CsAu<sub>3</sub>S<sub>2</sub> in P-3m1, no. 164, at 300 K | r²SCAN+rVV10 | third-order force as a percentage of the second-order force for classical thermal displacements 23 | percentage contribution of four-phonon processes to the scattering of heat-carrying phonons 27 | Wigner coherence term as a percentage of total κ<sub>L</sub> 11
CuNiGaF<sub>6</sub> in P-31c, no. 163, at 300 K | r²SCAN+U | third-order force as a percentage of the second-order force for classical thermal displacements 21 | percentage contribution of four-phonon processes to the scattering of heat-carrying phonons 22 | Wigner coherence term as a percentage of total κ<sub>L</sub> 22
Pb<sub>2</sub>CdO<sub>2</sub>Cl<sub>2</sub> in C2/m, no. 12, at 300 K | r²SCAN+rVV10 | third-order force as a percentage of the second-order force for classical thermal displacements 20 | percentage contribution of four-phonon processes to the scattering of heat-carrying phonons 15 | Wigner coherence term as a percentage of total κ<sub>L</sub> 6